Computed values

compound	space group	method	calculated energy gap [eV]
K2BaSnSb2	Pmc2_1	r²SCAN+rVV10	0.3